DFT results

La1 Nb1 Y1 in P4/nmm | r²SCAN | E_above_hull: 121 meV per atom | cohesion energy: 4.71 eV per atom | D(EF): 1.09 per eV per atom | γ_band: 7.68 mJ/(mol K²) | mass density: 6.11 g/cm^3
Ga2 N1 Ta4 in Pbam | r²SCAN | E_above_hull: 112 meV per atom | cohesion energy: 6.58 eV per atom | D(EF): 0.32 per eV per atom | γ_band: 5.32 mJ/(mol K²) | mass density: 13.49 g/cm^3 | energy of formation including the spin-orbit interaction: -0.550 eV per atom
F8 Hg2 K1 in P-1 | r²SCAN | E_above_hull: 7 meV per atom | cohesion energy: 2.34 eV per atom | D(EF): 0.35 per eV per atom | γ_band: 9.0 mJ/(mol K²) | mass density: 5.93 g/cm^3 | energy of formation including the spin-orbit interaction: -1.554 eV per atom
Ge1 Ti1 Y1 in P4/nmm | r²SCAN | E_above_hull: 0.0 meV per atom | cohesion energy: 5.04 eV per atom | D(EF): 0.37 per eV per atom | γ_band: 2.58 mJ/(mol K²) | mass density: 5.50 g/cm^3